SrCuO2(O2) (space group P-1) by HSE06 hybrid DFT -> theoretical band gap 2.75 eV
La2Ru2CP2 (space group C2/m) by r2SCAN meta-GGA -> theoretical band gap 0.00 eV